[DFT-LDA] cubic Cs3AlCl6 (cesium aluminum chloride) in Fm-3m: reflectivity at 58.4 nm (TDDFT) = 6.2 %, reflectivity at 30.4 nm (TDDFT) = 0.30 %, inverse absorption coefficient α⁻¹ at 58.4 nm from time-dependent density functional theory = 12.8 nm, inverse absorption coefficient α⁻¹ at 30.4 nm from time-dependent density functional theory = 164.3 nm, attenuation length at λ = 30.4 nm normalized to its value at λ = 58.4 nm = 12.9
[r2SCAN meta-GGA] MoAl3B8 in Fmmm: reflectivity at 58.4 nm (TDDFT) = 45.2 %, reflectivity at 30.4 nm (TDDFT) = 0.73 %, inverse absorption coefficient α⁻¹ at 58.4 nm from time-dependent density functional theory = 9.2 nm, inverse absorption coefficient α⁻¹ at 30.4 nm from time-dependent density functional theory = 34.1 nm